DFT results

Calculations on CaIrO3-type MgGeO₃ with MS0 yield a unit cell volume (Z = 4) of 181.5 Å³. With PET-MAD-S 1.6 (machine-learned potential), we obtain for LuSi₂ in No. 141 a cell volume V (Z = 4) of 215.7 Å³. With GGA-PBEsol, we obtain for Ba₂HgTeO₆ in No. 225 a unit cell volume (40 atoms) of 605.6 Å³. With GGA-PBE, we obtain for CuO in No. 131 a unit cell volume (4 atoms) of 45.32 Å³ and a volume per atom of 11.33 Å³.